Simulation summary

Q: What does r²SCAN give for a (010)-oriented surface of monoclinic La₄N₂Se₂S (C2/m, monoclinic) (top layer La₄N₂Se₂S, then La₄N₂Se₂S, from the bulk band edges)?
A: The E_vac − E_CBM is 2.48 eV.

Task: estimate the r²SCAN result for monoclinic Co₇Al₃ (C2/m, monoclinic).
Answer: Bader volume averaged over Co sites 14.0 Å3 and Bader volume averaged over Al sites 5.4 Å3